PBEsol+DMFT gives NiTaTiGe5 (space group P4/mmm) a Sommerfeld parameter γ of 13.432 mJ/(mol K²).
r²SCAN predicts that Al4RhCaSi2 (space group P4/mmm) has a lowest optical phonon frequency at Γ (imaginary shown as negative) of 105.1 1/cm, an average linear CTE at room temperature of 10.49 ×10⁻⁶ K⁻¹, a macroscopic Grüneisen parameter at room temperature of 1.495, a constant-pressure heat capacity (Cp) at room temperature of 180.00 J/(mol K) and a third-law entropy at 298.15 K of 198.16 J/(mol K).
r2SCAN+rVV10 predicts that melt-quenched amorphous 94.7SiO2·5.3La2O3 (remark: a learned potential made the glass; the cells have voids) has a phonon contribution to the entropy at room temperature of 1.83 k_B per atom and a phonon zero-point energy of 100 meV per atom.
r²SCAN predicts that phosgenite-type lead bromocarbonate (Pb2(CO3)Br2) has a S_vib(50 K) of 64.0 J/(mol K), a S_vib(100 K) of 135.2 J/(mol K), a S_vib(200 K) of 227.2 J/(mol K), a S_vib(298 K) of 287.2 J/(mol K), a S_vib(600 K) of 404.8 J/(mol K) and a S_vib(1000 K) of 499.2 J/(mol K).
r2SCAN+rVV10 predicts that RhPd2Se6 (space group C2/m) has a formation energy relative to the convex hull of 59 meV per atom, an atomisation energy per atom of 3.77 eV atom⁻¹, an electronic DOS g(EF) of 0.25 per eV per atom, a γ_bare of 5.40 mJ/(mol K²) and a density of 6.80 g/cm^3.
PBEsol+DMFT gives Ni2CoV2Si4 (space group P3m1) a Sommerfeld parameter γ of 46.386 mJ/(mol K²).
r²SCAN predicts that ZnMgSeS (space group P3m1) has a S_vib(50 K) of 14.4 J/(mol K), a S_vib(100 K) of 42.0 J/(mol K), a S_vib(200 K) of 90.0 J/(mol K), a S_vib(298 K) of 124.8 J/(mol K), a S_vib(600 K) of 191.2 J/(mol K) and a S_vib(1000 K) of 241.6 J/(mol K).
r2SCAN+rVV10 gives melt-quenched amorphous Ga26Ge12Se62 (remark: a learned potential made the glass) a phonon contribution to the entropy at room temperature of 4.62 k_B per atom and a phonon zero-point energy of 28.5 meV per atom.
r²SCAN predicts that Mo3V8 (space group C2/m) has a formation energy relative to the convex hull of 6 meV per atom, an atomisation energy per atom of 5.02 eV atom⁻¹, an electronic DOS g(EF) of 1.16 per eV per atom, a γ_bare of 30.1 mJ/(mol K²) and a density of 7.58 g/cm^3.
r²SCAN gives PdNi2Co (space group R3m) a formation energy relative to the convex hull of 87 meV per atom, an atomisation energy per atom of 4.47 eV atom⁻¹, an electronic DOS g(EF) of 1.01 per eV per atom, a γ_bare of 9.48 mJ/(mol K²) and a density of 9.90 g/cm^3.
r²SCAN gives potassium tetrachloropalladate (K2PdCl4) (space group P4/mmm) a third-law entropy at 298.15 K of 267.33 J/(mol K).
r²SCAN gives Ni7Zr4Ge6 (space group Im-3m) a formation energy relative to the convex hull of 60 meV per atom, an atomisation energy per atom of 5.25 eV atom⁻¹, an electronic DOS g(EF) of 0.72 per eV per atom, a γ_bare of 29.1 mJ/(mol K²) and a density of 8.16 g/cm^3.
r²SCAN predicts that Pt4Ca3Sr (space group P4/mmm) has a formation energy relative to the convex hull of 88 meV per atom, an atomisation energy per atom of 4.72 eV atom⁻¹, an electronic DOS g(EF) of 0.23 per eV per atom, a γ_bare of 4.24 mJ/(mol K²), a density of 9.43 g/cm^3 and a ΔEf with SOC of -0.801 eV atom⁻¹.
PET-OMAD-S (machine-learned potential) predicts that InAlSi2O7 (space group C2) has an average linear CTE at room temperature of 3.537 ×10⁻⁶ K⁻¹, a macroscopic Grüneisen parameter at room temperature of 0.694, a constant-pressure heat capacity (Cp) at room temperature of 182.3 J/(mol K) and a third-law entropy at 298.15 K of 167.2 J/(mol K).
PBEsol+DMFT gives a BiRuSb(010) slab (space group P21/c) (10.2 Å thick layer) a Sommerfeld parameter γ of 2.706 mJ/(mol K²).
PBEsol+DMFT predicts that PtCo2Ti (space group P4/mmm) (-2.25% equibiaxial strain in (001)) has a Sommerfeld parameter γ of 17.556 mJ/(mol K²).